Simulation summary

We ran PBEsol+DMFT on tetragonal CuNiSb (space group #129) and found that its electronic heat capacity coefficient γ is 4.422 mJ/(mol K²).
We ran r²SCAN on monoclinic Hf₂ZrFeIr₂Al₃ (space group #8) and found that its energy above hull is 77 meV/atom, its cohesive energy is 6.11 eV/atom, its states at Fermi level is 0.48 per eV per atom, its unenhanced Sommerfeld coefficient is 10.26 mJ/(mol K²), its density is 10.71 g/cm³ and its formation energy with spin-orbit coupling is -0.761 eV/atom.
We ran r²SCAN on monoclinic Hf₅ZrN₅ (space group #12) and found that its energy above hull is 49 meV/atom, its cohesive energy is 7.33 eV/atom, its states at Fermi level is 0.30 per eV per atom, its unenhanced Sommerfeld coefficient is 7.9 mJ/(mol K²), its density is 12.53 g/cm³ and its formation energy with spin-orbit coupling is -1.745 eV/atom.
We ran harmonic phonons (r2SCAN, with PBEsol+U's Born charges) on spinel CdCr2O4 (space group Fd-3m) and found that its ratio of the lowest phonon gap's upper edge to its lower (1 if there is no gap) by r2SCAN is 1.06, its zero-point energy by r2SCAN is 71.0 meV per atom, its vibrational entropy at 298 K by r2SCAN is 119.7 J/(mol K) and its harmonic heat capacity at 298 K by r2SCAN is 129.5 J/(mol K).
We ran r2SCAN+rVV10 on amorphous Ge22In14S58Se6 (remark: a learned potential made the glass) and found that its vibrational entropy at 300 K is 3.92 k_B per atom and its zero-point energy is 38.7 meV/atom.
We ran PET-MAD, harmonic, on a structure that the potential relaxed and DFT didn't on trigonal TiCoNi₂Sb₄ (space group #156) and found that its ratio of the lowest phonon gap's upper edge to its lower (1 if there is no gap) by a learned potential is 1, its zero-point energy by a learned potential is 30.3 meV per atom and its vibrational entropy at 298 K by a learned potential is 276.0 J/(mol K).
We ran PBEsol+DMFT on tetragonal LaFeSi₃ (space group #107) and found that its electronic heat capacity coefficient γ is 5.915 mJ/(mol K²).
We ran r2SCAN+rVV10 on monoclinic RbAuBi₂ (space group #10) and found that its energy above hull is 21 meV/atom, its cohesive energy is 2.70 eV/atom, its states at Fermi level is 0.22 per eV per atom, its unenhanced Sommerfeld coefficient is 2.04 mJ/(mol K²), its density is 8.41 g/cm³ and its formation energy with spin-orbit coupling is -0.259 eV/atom.
When tetragonal YAgSb₂ (space group #129) is calculated with r²SCAN, the energy above hull is 0.0 meV/atom, the cohesive energy is 3.72 eV/atom, the states at Fermi level is 0.27 per eV per atom, the unenhanced Sommerfeld coefficient is 2.52 mJ/(mol K²), the density is 7.43 g/cm³ and the formation energy with spin-orbit coupling is -0.706 eV/atom.
We ran r2SCAN+rVV10 on a-Al₀.₅Si₀.₅O₁.₅₉₇N₀.₁₀₂ (remark: a learned potential made the glass) and found that its vibrational entropy at 300 K is 1.61 k_B per atom and its zero-point energy is 98.7 meV/atom.
We ran r²SCAN on YHf3N4 (space group P63/mmc) and found that its energy above hull is 39 meV/atom, its cohesive energy is 7.20 eV/atom, its states at Fermi level is 0.28 per eV per atom, its unenhanced Sommerfeld coefficient is 5.20 mJ/(mol K²), its density is 11.55 g/cm³ and its formation energy with spin-orbit coupling is -1.905 eV/atom.
When hexagonal Co₃Mn (space group #187) is calculated with PBEsol+DMFT, the electronic heat capacity coefficient γ is 29.760 mJ/(mol K²).